Calculated properties

InGaSiF6 (P3m1); r²SCAN; elastic constant C11 31.6 GPa; elastic constant C12 25.5 GPa; elastic constant C13 10.7 GPa; elastic constant C33 19.4 GPa; elastic constant C44 8.2 GPa; elastic constant C14 0.9 GPa
Fr2PdPo2 (Immm); r²SCAN + SOC; spin splitting ΔE_VB 0.00 meV; valence-band spin-splitting strength α_v 0.00 eV Å; CB spin splitting 0.00 meV; CB spin-splitting coefficient α 0.00 eV Å